DFT-r2SCAN run on NbAuGa [P21/m] finished: energy above the hull (EAH) = 35 meV per atom, cohesion energy = 4.50 eV per atom, electronic density of states at the Fermi level N(EF) = 0.35 per eV per atom, γ_bare = 2.43 mJ/(mol K²), crystal density = 11.77 g/cm3, ΔHf (incl. SOC) = -0.280 eV per atom
DFT-r2SCAN run on Sc5NiAu4 [P4/mmm] finished: energy above the hull (EAH) = 15 meV per atom, cohesion energy = 4.62 eV per atom, electronic density of states at the Fermi level N(EF) = 0.60 per eV per atom, γ_bare = 14.1 mJ/(mol K²), crystal density = 9.55 g/cm3, ΔHf (incl. SOC) = -0.795 eV per atom
DFT-r2SCAN run on Nb4W3Mo2 [P-3m1] finished: energy above the hull (EAH) = 1 meV per atom, cohesion energy = 6.86 eV per atom, electronic density of states at the Fermi level N(EF) = 0.50 per eV per atom, γ_bare = 10.62 mJ/(mol K²), crystal density = 12.36 g/cm3, ΔHf (incl. SOC) = -0.083 eV per atom
DFT-r2SCAN run on HfTaPt4 [C2/m] finished: energy above the hull (EAH) = 16 meV per atom, cohesion energy = 7.15 eV per atom, electronic density of states at the Fermi level N(EF) = 0.27 per eV per atom, γ_bare = 3.78 mJ/(mol K²), crystal density = 18.94 g/cm3, ΔHf (incl. SOC) = -0.953 eV per atom